TaNb4C5 (space group Amm2) | PBEsol | cell volume V (20 atoms): 226.7 Å³ | volume per atom: 11.34 Å³